Computed values

Within DFT (PBE), In2K3Cs9As6 [Pm] is found to have a cell volume V (20 atoms) of 835.6 Å³. VZr2N3 [I4/mmm] was studied in MACE-MPA-0 (machine-learned potential), where its cell volume (Z = 2) equals 136.5 Å³ and its volume per atom equals 11.37 Å³. Within r²SCAN+rVV10, BeZnTe2 [P3m1] is found to have a cell volume V of 101.0 Å³ and a number of atoms in the cell of 4. PbTaO3 [Pm-3m] was studied in PET-MAD-S 1.6 (machine-learned potential), where its unit-cell volume equals 66.97 Å³ and its number of atoms in the cell equals 5.